{"compound": "Sr₂AuAl", "space_group": "#38", "method": "HSEsol", "cell volume (8 atoms) [Å³]": 249.9}
{"compound": "La₂Ni₃Ge", "space_group": "#187", "method": "r2SCAN+SOC", "cell volume [Å³]": 120.5, "number of formula units Z": 1}
{"compound": "Cd2B2O5", "space_group": "P-1", "method": "DFT-PBE", "cell volume (18 atoms) [Å³]": 220.6}
{"compound": "Ba₂TiNbO₆", "space_group": "#123", "method": "PET-OMat-S (machine-learned potential)", "cell volume (10 atoms) [Å³]": 137.6}
{"compound": "KTaSe₃", "space_group": "#221", "method": "LAK", "cell volume [Å³]": 135.2, "number of atoms in the cell": 5, "volume per atom [Å³]": 27.04}
{"compound": "Cu₂IO₆", "space_group": "#12", "method": "r2SCAN+rVV10", "cell volume (18 atoms) [Å³]": 211.1}
{"compound": "TaW2Ti2", "space_group": "I4/mmm", "method": "EAM (force field)", "cell volume [Å³]": 169.7, "number of atoms in the cell": 10, "volume per atom [Å³]": 16.97}
{"compound": "magnesium metaniobate (MgNb₂O₆)", "space_group": "#143", "method": "DFT-r2SCAN", "cell volume [Å³]": 101.1, "number of formula units Z": 1, "volume per atom [Å³]": 11.23}
{"compound": "Ge₅C₃", "space_group": "#6", "method": "DFT-r2SCAN", "cell volume (8 atoms) [Å³]": 114.4}
{"compound": "antiperovskite Gd₃AlC", "method": "DFT-r2SCAN", "cell volume [Å³]": 120.9, "number of formula units Z": 1}
{"compound": "Au₂ZnSnS₃Te", "space_group": "#8", "method": "DFT-PBEsol", "cell volume [Å³]": 382.3, "number of atoms in the cell": 16, "volume per atom [Å³]": 23.89}
{"compound": "caesium nickel fluoride (CsNiF₃)", "space_group": "#221", "method": "DFT-r2SCAN", "remark": "not the ground state", "cell volume [Å³]": 73.30, "number of atoms in the cell": 5, "volume per atom [Å³]": 14.66}